Simulation summary

PBEsol run on ordered In0.8Al0.2As0.4Sb0.6 (Cm, no. 8) finished: conventional cell volume (20 atoms) = 613.8 Å³
HSE06 run on CrPd2 (Fmmm, no. 69) finished: unit cell volume (Z = 4) = 179.6 Å³, volume per atom = 14.96 Å³
r2SCAN run on ZrAuAg (I4mm, no. 107) finished: cell volume V (Z = 2) = 112.6 Å³
PBEsol run on scheelite-type BaMoO4 (I41/a) finished: unit-cell volume (Z = 4) = 392.1 Å³
PBE run on NiFe (Pm-3m) finished: cell volume = 23.19 Å³, number of atoms in the cell = 2, volume per atom = 11.59 Å³
PET-OMat-S (machine-learned potential) run on Pb3Ge8Si3 (Cm, no. 8) finished: unit-cell volume = 736.6 Å³, number of atoms in the cell = 28
MACE-MPA-0 (machine-learned potential) run on CeNi (Cmcm, no. 63) (remark: doubtful: it relaxed to a cell whose proportions differ from the given one's by over 8%) finished: cell volume (Z = 4) = 163.9 Å³
SevenNet-l3i5+D3(BJ) (machine-learned potential) run on GaScO3 (R3m, no. 160) finished: cell volume V (hexagonal axes) = 176.2 Å³, number of formula units Z = 3
r2SCAN run on CaLaZnSi3 (Fmmm, no. 69) finished: cell volume V (Z = 8) = 1023 Å³
r2SCAN+rVV10 run on ZrTiIn2Si3Te (Cmcm, no. 63) finished: unit cell volume (32 atoms) = 634.9 Å³
PBEsol run on Li2AgNbO4 (P-6m2) finished: unit-cell volume = 101.9 Å³, number of formula units Z = 1, volume per atom = 12.73 Å³
r2SCAN run on ordered Ba0.5Sr0.5Te (R3m, no. 160) finished: unit cell volume (hexagonal axes, 12 atoms) = 490.9 Å³, volume per atom = 40.90 Å³
r2SCAN run on TaNbNiSi2 (Cm, no. 8) finished: unit-cell volume = 140.3 Å³, number of formula units Z = 2
r2SCAN run on ordered MgS0.8Se0.2 (I4/mmm, no. 139) finished: conventional cell volume = 364.0 Å³, number of atoms in the cell = 20
r2SCAN run on TaNi4Cu (F-43m, no. 216) finished: unit cell volume = 281.3 Å³, number of atoms in the cell = 24
HSE06 run on SrCaNI (P-3m1, no. 164) finished: conventional cell volume (8 atoms) = 198.7 Å³
PET-OMat-S (machine-learned potential) run on MnCN2 (R-3m) finished: unit-cell volume (hexagonal axes) = 140.2 Å³, number of atoms in the cell = 12
r2SCAN+rVV10 run on Cs2CrU2S6 (C2/m, no. 12) finished: volume of the conventional unit cell (Z = 2) = 651.4 Å³, volume per atom = 29.61 Å³
PBE run on Ga3Ge (Pm-3m, no. 221) finished: cell volume V (4 atoms) = 76.74 Å³, volume per atom = 19.18 Å³
r2SCAN run on Fe4RhSi (P4/mmm) finished: unit-cell volume = 71.22 Å³, number of atoms in the cell = 6
PBE run on Mg2CdZn2O5 (R3m, no. 160) finished: unit cell volume (hexagonal axes) = 394.2 Å³, number of formula units Z = 3
r2SCAN+rVV10 run on BiAlRuTe5 (P-3m1) finished: volume of the conventional unit cell (Z = 2) = 469.1 Å³, volume per atom = 29.32 Å³
PBE run on Ti3Hf2C2N3 (R3m) finished: unit cell volume (hexagonal axes) = 323.4 Å³, number of formula units Z = 3
r2SCAN run on Ra4CaCu2O6(CO3) (Amm2, no. 38) finished: unit-cell volume (Z = 2) = 571.2 Å³, volume per atom = 16.80 Å³
rVV10 run on CCl3F3Si (C2/m, no. 12) finished: volume of the unit cell (Z = 4) = 645.1 Å³, volume per atom = 20.16 Å³
r2SCAN run on BaRhSn4 (Pmma, no. 51) finished: unit cell volume (12 atoms) = 336.8 Å³
r2SCAN+D4 run on HfTi2S6 (P-31m, no. 162) finished: cell volume = 185.5 Å³, number of formula units Z = 1, volume per atom = 20.61 Å³
MACE-MPA-0 (machine-learned potential) run on GaInO3 (Cm) finished: cell volume = 254.1 Å³, number of atoms in the cell = 20
r2SCAN run on GaAlBi2 (P3m1, no. 156) finished: unit cell volume = 128.7 Å³, number of formula units Z = 1
r2SCAN run on HgScF4 (R-3m) finished: unit cell volume (hexagonal axes, Z = 3) = 254.4 Å³
PET-MAD-S 1.6 (machine-learned potential) run on yttrium zirconate (C2/m, no. 12) finished: volume of the conventional unit cell (22 atoms) = 359.5 Å³
PBE run on DyRh3B2 (P6/mmm, no. 191) finished: cell volume V = 79.44 Å³, number of atoms in the cell = 6